DFT results

| Formula | Symmetry | System | Theory | Remark | Result | expt. |
|---|---|---|---|---|---|---|
| Y₂HfCu₄Ge₄ | Immm | - | r2SCAN | - | number of 4s electrons per germanium atom in filled states 1.4; DOS-weighted average of E − E_F over occupied Ge 4s states -9.40 eV; number of 4p electrons per germanium atom in filled states 3.3; DOS-weighted average of E − E_F over occupied Ge 4p states -3.42 eV | - |
| CoMnP₄O₁₂ | C2/c | - | HSE06 | - | calculated bandgap energy 4.82 eV | - |
| Li₂CuVO₄ | Pc | - | r2SCAN+U | - | G 32 GPa; modulus of elasticity 85 GPa | - |
| Sc₄HfN₄ | R3̄m | (101̄1) face, 11.0 Å thick | PBEsol | - | mean NN distance 2.131 Å; z_max − z_min of the slab's atomic positions 10.10 Å; closest atom–atom distance 2.017 Å | - |
| Co2Sn3Pb | Fmm2 | at 4 GPa | r2SCAN+SOC | - | DOS within ~0.2 eV of E_F 0.469 states/eV per atom | - |
| SrCaHf₂O₆ | Imm2 | - | r2SCAN | - | G 92.0 GPa; modulus of elasticity 234 GPa; negative ratio of transverse to axial strain 0.27; ρ 7.27 g/cm3; bulk modulus 169 GPa; universal anisotropic index 0.14 | - |
| Hf3Se2 | I4/mmm | - | LDA | - | lowest zone-center optical phonon frequency (negative if imaginary) 73.13 cm-1 | - |
| ErFe₄Al₈ | I4/mmm | - | r2SCAN | - | N(E_F) 0.46 per eV per atom | - |
| KNaCu6S4 | P-3m1 | - | r2SCAN+rVV10 | - | total magnetic moment per atom 0.00 μ_B/atom | - |
| thortveitite-type In₂Si₂O₇ | - | Si antisite on the In site | r2SCAN with HSE06 band edges | further charges may be stable | emission bandwidth at room temperature for hole capture by a center of charge 0 0.73 eV | - |
| film of hexagonal Co(101̄0) on Co₂MnGe(100) | - | - | r2SCAN+rVV10 | - | interface separation energy 4.47 J/m^2; minimum distance across the interface d_min 2.15 Å; V_CPD 0.54 eV | - |
| zinc-blende ZnS | F-43m | interstitial S, in the growth that favours it most | r2SCAN with HSE06 band edges | - | defect formation energy with E_F halfway between the VBM and CBM 2.52 eV | - |
| wurtzite-stannite Ag₂HgSnSe₄ | - | Ag vacancy, growth conditions most conducive to defect formation | r2SCAN+rVV10 with HSE06 band edges | further charges may be stable | formation energy in the -1 charge state with the Fermi level at the valence band maximum 0.61 eV | - |
| NbMoTe₄ | Pm | - | r2SCAN+rVV10 | - | slope of ln(magnetic moment) vs. ln(volume) 5.63; bulk modulus 34.4 GPa | - |
| CaAu4Zn | Cmcm | - | r2SCAN | - | ρ 12.8 g/cm3 | - |
| LaRu₂Ga₃ | P6/mmm | Si-for-Ga substitution, sublattice concentration 1/18 | r2SCAN | - | DOS within ~0.4 eV of E_F 0.743 states/eV per atom | - |
| La8RuSn2 | C2/m | - | r2SCAN | - | closest La–Ru contact distance 2.67 Å; distance between nearest lanthanum atoms 3.12 Å; closest La–Sn contact distance 3.43 Å | - |
| CsRbAgBi | Amm2 | - | PBEsol | without LO-TO splitting | ω_max(Γ) 168 cm-1 | - |
| Ni₂Ge | P6₃/mmc | (0001) face, top layer NiGe, then Ni and, on the other side, top layer Ni, then NiGe | r2SCAN | - | average surface energy of the two slab faces 1.47 J/m^2; average of the principal surface stresses (mean of both faces, tension positive) 2.1 N/m | - |
| V2AlC on c-BN(110) | - | - | r2SCAN with HSE06 band edges | this method failed its lab check | n-SBH 3.09 eV; p-SBH 2.69 eV | - |
| HfTeSe | C2/m | +0.75% biaxial strain in the (100) plane | r2SCAN+D3(BJ) | - | lowest zone-center optical phonon frequency (negative if imaginary) 55.92 cm-1 | - |
| SrIr3Si2 | P6/mmm | - | r2SCAN | - | number of 5d electrons per iridium atom in filled states 8.2; DOS-weighted average of E − E_F over occupied Ir 5d states -3.03 eV; number of 3p electrons per silicon atom in filled states 2.8; DOS-weighted average of E − E_F over occupied Si 3p states -4.59 eV | - |
| SrLaSeS | R3m | - | r2SCAN+rVV10 | metallic, and in good metals electrons carry most of the heat | bulk/shear modulus ratio 1.72; v_l 4.74 km/s; shear-wave speed c_s 2.71 km/s; average sound speed v_avg 3.01 km/s; Θ_D 297 K; κ_ph,min 0.62 W/m·K | - |
| zinc-blende InAs | F-43m | - | the RPA on the bulk modulus (on r2SCAN's orbitals) | - | random phase approximation (RPA) bulk modulus B 60.3 GPa | bulk modulus = 60 GPa (zincblende) |
| Pd₁₂Cu₃In | P4/mmm | - | r2SCAN | - | bulk elastic modulus 174 GPa | - |
| ScMgPd₂ | Fm3̄m | - | r2SCAN | - | free-carrier plasma energy without interband screening 6.70 eV; lowest volume plasmon energy E_p 11.03 eV; quasi-static Q_LSPR (−ε_1/ε_2) at 633 nm 0.29; solar-weighted absorptance of an optically thick sample 32 %; visible light transmittance of a 10 nm film 46 %; mean interband ε″ (800–2500 nm) 9.5 | - |
| GeSi | P3̄m1 | temperature: 300 | HSE06 | - | κ_L along c at room temperature (HSE06, phonon BTE) 20.95 W/m·K | - |
| Sr3GeO5 | P4/ncc | holes | HSE06 + SOC | - | thermopower S with 1e+18 carriers/cm³ at 600 K 849 μV K⁻¹; thermopower S with 1e+19 carriers/cm³ at 600 K 651 μV K⁻¹; thermopower S with 1e+20 carriers/cm³ at 600 K 452 μV K⁻¹; thermopower S with 1e+21 carriers/cm³ at 600 K 253 μV K⁻¹ | - |
| VIrSb | F4̄3m | at p = 2.5 GPa | PBEsol | - | lowest zone-center optical phonon frequency (negative if imaginary) 204.6 cm-1 | - |
| Nb₄Cr₃Ru | Pmmm | - | r2SCAN | - | mean atoms-in-molecules (AIM) charge on Nb 0.57 e; mean atoms-in-molecules (AIM) charge on Cr -0.29 e; mean atoms-in-molecules (AIM) charge on Ru -1.40 e | - |
| HfSn₃SSe₇ | P3m1 | -1.2% biaxial strain parallel to (0001) | r2SCAN+D3(BJ) | - | strain perpendicular to the (0001) plane 0.815 % | - |
| CsRbI₂O₆ | Pm | at the lattice parameters of CsKI₂O₆ | HSE06 | - | calculated bandgap energy 4.20 eV | - |